Computed values

Calculations on GaInYLa (P4mm) with DFT (r2SCAN) yield a unit cell volume (4 atoms) of 106.7 Å³.
Calculations on wurtzite magnesium telluride with PBE+D3 yield a cell volume of 132.8 Å³, a number of atoms in the cell of 4 and a volume per atom of 33.19 Å³.
With DFT (r2SCAN), we obtain for tricalcium dinitride (C2/m) a cell volume V of 512.7 Å³ and a number of atoms in the cell of 30.
With rev-vdW-DF2, we obtain for PtSnSe4 (C2/m) a unit cell volume of 286.2 Å³ and a number of atoms in the cell of 12.
Calculations on epsilon-Ag3Sn (Pmmn) with optB88-vdW yield a volume of the unit cell of 156.6 Å³ and a number of atoms in the cell of 8.
Calculations on Cd5S3Te2 (Imm2) with DFT (r2SCAN) yield a unit cell volume of 578.4 Å³ and a number of formula units Z of 2.
With hybrid DFT (HSE06), we obtain for Ga2(SeO4)3 (R-3) a cell volume V (hexagonal axes, Z = 6) of 1410 Å³.
With DFT (r2SCAN), we obtain for zincblende magnesium monosulfide a conventional cell volume of 181.6 Å³, a number of atoms in the cell of 8 and a volume per atom of 22.70 Å³.
Calculations on Fe2Cu20O13 (R-3m) with r2SCAN+U yield a cell volume (hexagonal axes, 210 atoms) of 2617 Å³.
Calculations on AuKS (Cmcm) with DFT (r2SCAN) yield a volume of the unit cell of 331.0 Å³, a number of formula units Z of 4 and a volume per atom of 27.58 Å³.
Calculations on NiCoGe4 (R-3m) with DFT (PBEsol) yield a unit cell volume (hexagonal axes) of 266.3 Å³, a number of atoms in the cell of 18 and a volume per atom of 14.79 Å³.
Calculations on SnSi5C6 (P3m1) with MACE-MPA-0 (machine-learned potential) yield a conventional cell volume of 137.3 Å³ and a number of atoms in the cell of 12.
With r2SCAN+D3(BJ), we obtain for ZnAl (P-6m2) a unit cell volume of 30.23 Å³, a number of formula units Z of 1 and a volume per atom of 15.12 Å³.
With CHGNet 0.3.0 (machine-learned potential), we obtain for ZnHg2Te3 (Imm2) a volume of the unit cell of 410.9 Å³, a number of atoms in the cell of 12 and a volume per atom of 34.24 Å³.
Calculations on MoV2Ge2 (P4/mbm) with DFT-LDA yield a unit cell volume (10 atoms) of 137.9 Å³.
With hybrid DFT (HSE06), we obtain for ZnCdSeTe (R3m) a volume of the conventional unit cell (hexagonal axes) of 347.9 Å³, a number of formula units Z of 3 and a volume per atom of 28.99 Å³.
Calculations on AgCuAu2Sc2 (I4/mmm) with DFT (PBEsol) yield a unit-cell volume (Z = 4) of 410.4 Å³.
Calculations on Ge2BiSb3Te8 (C222) with DFT (PBE) yield a cell volume (28 atoms) of 917.4 Å³ and a volume per atom of 32.76 Å³.
Calculations on HfZrO4 (Cmmm) with BLYP yield a cell volume (12 atoms) of 159.4 Å³.
Calculations on Nb3TaP4 (C2) with MACE-MPA-0 (machine-learned potential) yield a cell volume of 248.2 Å³, a number of formula units Z of 2 and a volume per atom of 15.51 Å³.
With DFT (PBE), we obtain for SnGeSi6 (P1) a unit cell volume (8 atoms) of 179.9 Å³ and a volume per atom of 22.49 Å³.
With DFT (r2SCAN), we obtain for WCoAs2 (P6_3/mmc) a conventional cell volume (Z = 2) of 118.6 Å³.
Calculations on InLaP2S6 (P2_1) with DFT (r2SCAN) yield a unit cell volume of 495.0 Å³, a number of formula units Z of 2 and a volume per atom of 24.75 Å³.
Calculations on NaCl-type zirconium monoarsenide with DFT (PBEsol) yield a cell volume V (Z = 4) of 158.0 Å³.
With DFT (r2SCAN), we obtain for dysprosium monoantimonide (Fm-3m) a unit cell volume (8 atoms) of 236.7 Å³.
Calculations on ScBiCu2Se4 (Pmm2) with hybrid DFT (HSE06) yield a volume of the unit cell of 210.9 Å³ and a number of formula units Z of 1.
Calculations on rock-salt CdTe (Fm-3m) with PET-OMat-S (machine-learned potential) yield a conventional cell volume of 230.9 Å³ and a number of atoms in the cell of 8.
Calculations on double perovskite AlLiNa2H6 with DFT (PBEsol) yield a cell volume of 385.9 Å³ and a number of atoms in the cell of 40.
With DFT (PBE), we obtain for CdCl2-type cobaltous chloride a unit cell volume (hexagonal axes) of 218.2 Å³ and a number of atoms in the cell of 9.
With rev-vdW-DF2, we obtain for Bi2Sb2S2TeSe3 (Cm) a unit cell volume of 562.5 Å³, a number of formula units Z of 2 and a volume per atom of 28.12 Å³.
With hybrid DFT (HSE06), we obtain for Cu2In2SnSb (P-4m2) a unit cell volume of 132.7 Å³, a number of atoms in the cell of 6 and a volume per atom of 22.12 Å³.
Calculations on Pb3Ti3O12B2 (P31m) with DFT (r2SCAN) yield a volume of the unit cell of 254.0 Å³ and a number of formula units Z of 1.